Calculated properties

Ta-Mo-Ir compound TaMoIr6 (P4/mmm) by r2SCAN meta-GGA => permittivity at 633 nm (ε1) 6.8, permittivity at 633 nm (ε2) 42
AgInSiS4 (I-4) by HSE06 hybrid DFT => theoretical band gap 2.91 eV
RbTlSb (C2/m) by r2SCAN+rVV10 => field gradient Vzz (Rb) 2.14 ×10²¹ V/m², field gradient's asymmetry (Rb) 0.09, quadrupole coupling size (Rb) 6.92 MHz, highest NQR line (Rb) 3.46 MHz, field gradient Vzz (Tl) 7.26 ×10²¹ V/m², field gradient's asymmetry (Tl) 0.19
Mn4PaSnS8 (R3m) by r2SCAN meta-GGA => site moments (Pa) -0.03 μB, site moments (Sn) -0.04 μB